Simulation summary

crystal, symmetry, theory, reflectance (450 nm) [%], reflectance (550 nm) [%], reflectance (633 nm) [%], reflectance (650 nm) [%]
UB₂C, R-3m, r²SCAN, 42, 44, 48, 49